First-principles data

## Mn3Cu2Li4F18 (C2)
r2SCAN results
remark: another spin order may be lower
net magnetic moment: 8.99 μB/formula unit

## Ti3C2Bi (P63/mmc)
r2SCAN results
total magnetic moment per formula unit: 0.00 μB